Computed values

mTASK gives Y4C3 (I-43d) (at 4.5 GPa) a mean electron effective mass of 0.21 electron masses.
r2SCAN gives Cu10Fe2Sb4S13 (I-42m) a mean electron effective mass of 1.90 electron masses.